First-principles data

## HgGa2Se2 (R-3m)
LDA results
conventional cell volume (hexagonal axes): 374.9 Å³
number of formula units Z: 3